First-principles data

r²SCAN predicts that HfNb4Mo5 (P4/mmm) has an ε_2^inter(0.5 eV) of 96, an ε_2^inter(0.75 eV) of 44, an ε_2^inter(1 eV) of 33, an ε_2^inter(1.25 eV) of 29, an ε_2^inter(1.5 eV) of 22 and an ε_2^inter(2 eV) of 19.

r²SCAN gives Y2PdPt4Si3 (P-4m2) an ε_2^inter(3 eV) of 9.6 and an ε_2^inter(5 eV) of 7.9.

r²SCAN predicts that Hf2ZrNi2 (P4/mbm) has an ε_2^inter(0.5 eV) of 82, an ε_2^inter(0.75 eV) of 67, an ε_2^inter(1 eV) of 59, an ε_2^inter(1.25 eV) of 47, an ε_2^inter(1.5 eV) of 31 and an ε_2^inter(2 eV) of 20.

r²SCAN gives Sc3Ag2Ga4 (C2/m) an ε_2^inter(3 eV) of 14 and an ε_2^inter(5 eV) of 11.

r²SCAN predicts that ZrRuZn11 (C2/m) has an ε_2^inter(3 eV) of 18 and an ε_2^inter(5 eV) of 9.3.

r²SCAN gives Sc10RuAl3 (P63/mmc) an ε_2^inter(0.5 eV) of 65, an ε_2^inter(0.75 eV) of 47, an ε_2^inter(1 eV) of 39, an ε_2^inter(1.25 eV) of 30, an ε_2^inter(1.5 eV) of 27 and an ε_2^inter(2 eV) of 21.

r²SCAN gives VNiRhPt (I-4m2) an ε_2^inter(0.5 eV) of 100, an ε_2^inter(0.75 eV) of 61, an ε_2^inter(1 eV) of 50, an ε_2^inter(1.25 eV) of 48, an ε_2^inter(1.5 eV) of 45 and an ε_2^inter(2 eV) of 54.

r²SCAN gives Sr2Pd4AgIn3 (P-4m2) an ε_2^inter(0.5 eV) of 72, an ε_2^inter(0.75 eV) of 46, an ε_2^inter(1 eV) of 34, an ε_2^inter(1.25 eV) of 21, an ε_2^inter(1.5 eV) of 14 and an ε_2^inter(2 eV) of 7.4.

r²SCAN gives Ba6Sr2RhAu (Fm-3m) an ε_2^inter(3 eV) of 5.4 and an ε_2^inter(5 eV) of 2.0.

r²SCAN predicts that Sc2Ag2C (R-3m) has an ε_2^inter(0.5 eV) of 37, an ε_2^inter(0.75 eV) of 68, an ε_2^inter(1 eV) of 27, an ε_2^inter(1.25 eV) of 15, an ε_2^inter(1.5 eV) of 10 and an ε_2^inter(2 eV) of 18.

r²SCAN gives Hf3RhIr2 (P4/mmm) an ε_2^inter(3 eV) of 11 and an ε_2^inter(5 eV) of 14.

r²SCAN predicts that BaNiSn3 (I4mm) has an ε_2^inter(0.5 eV) of 47, an ε_2^inter(0.75 eV) of 44, an ε_2^inter(1 eV) of 23, an ε_2^inter(1.25 eV) of 23, an ε_2^inter(1.5 eV) of 27 and an ε_2^inter(2 eV) of 22.

r²SCAN gives Zr2PdAs2 (P63/mmc) an ε_2^inter(0.5 eV) of 63, an ε_2^inter(0.75 eV) of 48, an ε_2^inter(1 eV) of 34, an ε_2^inter(1.25 eV) of 29, an ε_2^inter(1.5 eV) of 25 and an ε_2^inter(2 eV) of 19.

r²SCAN gives CaMg14Al (Amm2) an ε_2^inter(3 eV) of 3.4 and an ε_2^inter(5 eV) of 0.92.

r²SCAN gives Zr3NiRhAuAl3 (P-6) an ε_2^inter(0.5 eV) of 21, an ε_2^inter(0.75 eV) of 30, an ε_2^inter(1 eV) of 41, an ε_2^inter(1.25 eV) of 35, an ε_2^inter(1.5 eV) of 30 and an ε_2^inter(2 eV) of 23.

r²SCAN gives Cu2HfSn (P63/mmc) an ε_2^inter(0.5 eV) of 27, an ε_2^inter(0.75 eV) of 22, an ε_2^inter(1 eV) of 21, an ε_2^inter(1.25 eV) of 19, an ε_2^inter(1.5 eV) of 22 and an ε_2^inter(2 eV) of 25.